{"formula": "triclinic RbBiCl14", "sg": "P1", "xc": "r2SCAN+rVV10", "m_h* (DOS) [m₀]": 9.1, "N_V (300 K) [per cm³]": 6.8e+20, "energy offset between the first and second valence bands [eV]": 0.04}
{"formula": "monoclinic SmTbBr3", "sg": "C2/m", "xc": "r2SCAN+rVV10", "conduction-band effective mass along b [m₀]": 0.90, "electron effective mass along [001] [m₀]": 1.5, "m_e* (⊥ bc) [m₀]": 33}
{"formula": "trigonal MgTiCl6", "sg": "P-3", "xc": "HSE06", "density [g/cm3]": 2.239, "mean nearest-neighbour distance [Å]": 2.344, "unit-cell parameter a [Å]": 6.284, "cell length c [Å]": 18.53}
{"formula": "tetragonal SrBe2N2", "sg": "I4/mcm", "case": "N-site vacancy", "xc": "r2SCAN with HSE06 band edges", "remark": "further charges may be stable", "N_unpaired (q = +3)": 0.00, "N_unpaired (q = +2)": 1, "N_unpaired (q = +1)": 0.00}
{"formula": "trigonal Cs2TmLuO4", "sg": "P-3m1", "xc": "HSE06", "remark": "4f levels left out", "calculated direct gap E_g^dir [eV]": 4.43}
{"formula": "monoclinic Tl2PuSnSe4", "sg": "P2/m", "xc": "r2SCAN+rVV10", "Se 4p partial density of states at the Fermi level per eV per Se atom": 0.17}
{"formula": "BaAgVS4", "sg": "P21/m", "case": "electrons", "xc": "r2SCAN+SOC", "remark": "The undoped crystal's own electrons and holes change the coefficient by 10 μV/K or more up to 10¹⁸ per cm³ at 900 K, and the second set's often at heavier doping and lower temperature too. Those values hang on the gap, and on giving electrons and holes the same relaxation time. r2SCAN usually makes a gap too narrow", "maximum S²σ/τ at 300 K [×10¹⁰ W/(m K² s)]": 6.7, "maximum S²σ/τ at 600 K [×10¹⁰ W/(m K² s)]": 16, "maximum S²σ/τ at 900 K [×10¹⁰ W/(m K² s)]": 20}
{"formula": "monoclinic zirconium dioxide", "sg": "P21/c", "case": "Si-on-Zr substitution", "xc": "DD-RSH-CAM", "remark": "further charges may be stable", "transition level (0/+2) above E_v [eV]": 2.09, "transition level (0/+2) below E_c [eV]": 4.19, "acceptor level (−1/0) above E_v [eV]": 5.10, "acceptor level (−1/0) below E_c [eV]": 1.17}
{"formula": "tetragonal ordered Cd0.75Zn0.25Te", "sg": "I-42m", "xc": "r2SCAN and r2SCAN+rVV10", "remark": "signs depend on the cell's orientation", "purely electronic Pockels coefficient r41 [pm/V]": 4.51, "purely electronic Pockels coefficient r63 [pm/V]": 4.48}
{"formula": "monoclinic BiCo2BP2O10", "sg": "P21/m", "case": "temperature: 600 K", "xc": "r2SCAN+U", "phonon thermal conductivity (κ_ph) [W/(m·K)]": 2.0, "isotopically pure κ_ph [W/(m·K)]": 2.0, "lattice contribution to the thermal conductivity with 100 nm grains [W/(m·K)]": 1.7, "phonon thermal diffusivity D_ph [mm²/s]": 0.62, "ρc_v [MJ/(m³ K)]": 3.27, "heat-capacity-weighted anharmonic phonon linewidth as a percentage of frequency": 4.2}
{"formula": "KHgRuCl6", "sg": "P312", "xc": "r2SCAN+rVV10", "electron DOS effective mass [m₀]": 4.0, "CB effective density of states at 300 K [per cm³]": 2e+20, "gap to the next-higher conduction band in the same spin channel [eV]": 1.54, "effective mass of holes [m₀]": 9.5, "m_h* (DOS) [m₀]": 8.1, "N_V (300 K) [per cm³]": 5.8e+20}
{"formula": "cubic Hg3BeTe4", "sg": "P-43m", "case": "p-type conduction", "xc": "HSE06+SOC", "thermopower S with 1e+18 carriers/cm³ at 900 K [μV K⁻¹]": 216, "thermopower S with 1e+19 carriers/cm³ at 900 K [μV K⁻¹]": 426, "thermopower S with 1e+20 carriers/cm³ at 900 K [μV K⁻¹]": 241, "thermopower S with 1e+21 carriers/cm³ at 900 K [μV K⁻¹]": 96}
{"formula": "Li2SnS3", "sg": "C2/c", "xc": "r2SCAN", "m_e* [m₀]": 1.00}
{"formula": "orthorhombic SiPBr", "sg": "Pmn21", "xc": "r2SCAN+rVV10", "conduction-band mass along the layers [m₀]": 0.24, "electron DOS effective mass [m₀]": 1.0, "CB effective density of states at 300 K [per cm³]": 2.6e+19, "ΔE to next CB [eV]": 1.15, "effective mass of holes [m₀]": 1.3, "in-plane hole mass [m₀]": 0.95}
{"formula": "GdTmCl6", "sg": "C2", "xc": "r2SCAN+rVV10", "hole effective mass m_h* at 3° from the (001) normal [m₀]": 0.83, "m_h at 3° to [100] [m₀]": 4.1, "hole effective mass along [010] [m₀]": 4.3}
{"formula": "orthorhombic LaCu2Al10", "sg": "Fmmm", "xc": "r2SCAN", "mean atomic volume [Å³ per atom]": 16.8}
{"formula": "trigonal YScCu2Ge2", "sg": "P-3m1", "xc": "r2SCAN", "Cu–Ge nearest-neighbor distance [Å]": 2.41, "Sc–Cu nearest-neighbor distance [Å]": 2.83, "Y–Ge nearest-neighbor distance [Å]": 3.05}
{"formula": "nantokite (cuprous chloride)", "xc": "r2SCAN", "formation enthalpy [eV per atom]": -0.55, "experiment": "formation enthalpy = -137 kJ/mol, or -0.71 eV/atom (298 K)"}
{"formula": "orthorhombic MnRu2", "sg": "Cmcm", "xc": "r2SCAN", "calculated band gap E_g [eV]": 0.00}
{"formula": "Gd1.5Ho0.5Ti2O7", "sg": "Fd-3m", "case": "disordered solid solution", "xc": "r2SCAN", "remark": "The cell didn't keep the structure that is given, since the atoms of one kind of site moved 0.09 Å together, so its values are those of a distorted form", "average sphere-integrated spin moment magnitude per Gd atom without Ho 4f moments [μB]": 6.82}
{"formula": "orthorhombic TaVB3", "sg": "Cmcm", "case": "neutral antisite B on the vanadium sublattice, supercell size: 50 atoms", "xc": "r2SCAN", "DOS near E_F (about ±0.4 eV) [states/eV per atom]": 0.297}
{"formula": "Ga2CrS4", "sg": "P-1", "xc": "r2SCAN+rVV10", "hull distance [meV/atom]": 62, "atomization energy per atom [eV per atom]": 4.00, "density [g/cm3]": 3.77, "experiment": "Ga2CrS4 (spinel, Fd-3m): density = 4.31 g/cm³ (X-ray density)"}
{"formula": "monoclinic Sb2AsTe", "sg": "C2/m", "xc": "PBEsol", "DOS near E_F (about ±0.4 eV) [states/eV per atom]": 0.558, "configurational energy (R-3m ordering taken as zero) [meV/atom]": 29.44}
{"formula": "orthorhombic Ba3Y2WO9", "sg": "Immm", "xc": "r2SCAN", "calculated direct gap E_g^dir [eV]": 2.44, "calculated band gap with SOC [eV]": 2.38}
{"formula": "BiPdSbO6", "sg": "P312", "xc": "r2SCAN", "phonon cutoff frequency [cm-1]": 668, "frequency of the highest longitudinal optical (LO) mode at the Γ point [cm-1]": 649, "average phonon frequency ⟨ω⟩ [cm-1]": 359, "θ_D (from mean phonon frequency) [K]": 689, "largest phonon band gap [cm-1]": 127, "zero-point energy correction [meV/atom]": 66.8}
{"formula": "monoclinic Ni3PtTe8", "sg": "C2/m", "xc": "r2SCAN+rVV10", "modulus of rigidity [GPa]": 29.5, "elastic modulus [GPa]": 75.1, "negative ratio of transverse to axial strain": 0.27, "density [g/cm3]": 8.28, "bulk modulus under hydrostatic loading [GPa]": 47.8, "universal anisotropic index": 2.2}
{"formula": "orthorhombic Y2Ni4GeSb3", "sg": "C222", "xc": "LDA", "DOS near E_F (about ±0.4 eV) [states/eV per atom]": 0.459}
{"formula": "monoclinic La4RuIr", "sg": "C2/c", "xc": "r2SCAN", "spectral reflectance R(λ) at 450 nm [%]": 46, "spectral reflectance R(λ) at 550 nm [%]": 48, "spectral reflectance R(λ) at 633 nm [%]": 49, "spectral reflectance R(λ) at 650 nm [%]": 51}
{"formula": "MnSiN2", "sg": "P63/mmc", "xc": "RPA@PBEsol", "remark": "not the ground state; doubtful: it includes the strain energy of another functional's geometry", "formation enthalpy [eV per atom]": -0.08}
{"formula": "Sr2Ni", "sg": "Pnma", "xc": "r2SCAN+rVV10", "EFG V_zz (Ni) [×10²¹ V/m²]": -1.86, "EFG asymmetry (Ni)": 0.53, "unsigned quadrupole coupling constant (QCC) of Ni [MHz]": 7.28, "highest ν_NQR(Ni) [MHz]": 3.80}
{"formula": "rhombohedral Ba2CaGa2", "sg": "R-3m", "xc": "r2SCAN", "Bader volume averaged over Ba sites [Å3]": 32.0, "Bader volume averaged over Ca sites [Å3]": 22.3, "Bader volume averaged over Ga sites [Å3]": 42.3}
{"formula": "monoclinic CsAuSeS", "sg": "P2/m", "case": "(4,4) superlattice", "xc": "HSE06", "formation enthalpy [eV per atom]": -0.63}